Compound, Space group, Functional, Result
Np2Rb5F12, #12, r²SCAN, atomic volume 20.3 Å³ per atom
Ba4HF24P3, #2, HSE06, calculated minimum direct band gap 8.54 eV; calculated Eg^SOC 8.53 eV